Computed values

Q: What does HSE06+D3 give for ScSbTe3 [P3m1]?
A: The magnetic moment is 0.00 μB/atom.